{"compound": "monoclinic AgGeSbO5", "space_group": "C2/c", "system": "substitutional As impurity at the Ge site, Δμ at the growth limit of lowest defect ΔHf", "method": "r2SCAN with HSE06 band edges", "remark": "further charges may be stable", "formation energy with Fermi level at valence band top (charge +1) [eV]": -1.37}
{"compound": "Ti2Ni2GaSb", "space_group": "I-42d", "system": "Se on Sb's site, in the growth that favours it most", "method": "r2SCAN with HSE06 band edges", "remark": "further charges may be stable", "formation energy with Fermi level at valence band top (charge +1) [eV]": 0.35, "formation energy with Fermi level at valence band top (charge 0) [eV]": 1.04}
{"compound": "monoclinic Ba2Sc2(B2O5)(BO3)2", "space_group": "C2/c", "system": "substitutional K impurity at the Ba site, Δμ at the growth limit of lowest defect ΔHf", "method": "r2SCAN with HSE06 band edges", "remark": "further charges may be stable", "formation energy with Fermi level at valence band top (charge 0) [eV]": 1.42, "formation energy with Fermi level at valence band top (charge -1) [eV]": 2.60}
{"compound": "triclinic Sr3Ge2B6O16", "space_group": "P-1", "system": "substitutional Li impurity at the Sr site, lattice site 1a (0 0 0), growth environment most favourable for its incorporation", "method": "r2SCAN with HSE06 band edges", "remark": "further charges may be stable", "formation energy with Fermi level at valence band top (charge +1) [eV]": 2.63, "formation energy with Fermi level at valence band top (charge 0) [eV]": 1.98, "formation energy with Fermi level at valence band top (charge -1) [eV]": 3.92}